Crystal, Space group, Functional, Result
TlPd2TiO5, P-3m1, DFT (r2SCAN), unit cell volume (Z = 4) 589.0 Å³; volume per atom 16.36 Å³
Sr2CaBe3Ge3, P-6m2, DFT (r2SCAN), unit cell volume 190.4 Å³; number of atoms in the cell 9